Calculated properties

Compound & Space group & Method & Electronic density of states near the Fermi level (within about 0.4 eV) [states/eV per atom] \\
\hline
tetragonal Ta$_{2}$NbMo$_{3}$ & #123 & MS0 & 0.686 \\
tetragonal Ba$_{2}$Sr$_{3}$LaCa$_{6}$ & #107 & optB88-vdW & 1.353 \\